Calculations on Na2LuScSeS3 (Pm) with MACE-MPA-0 (machine-learned potential) yield a lowest optical phonon at the zone centre (negative if imaginary) of 82.78 cm⁻¹.

Calculations on electrons in MgZnSe2 (I-42d) with HSE06 with spin–orbit coupling yield a Seebeck coefficient at 900 K (doping 1e+18 per cm³) of -416 μV/K, a Seebeck coefficient at 900 K (doping 1e+19 per cm³) of -226 μV/K and a Seebeck coefficient at 900 K (doping 1e+20 per cm³) of -80 μV/K.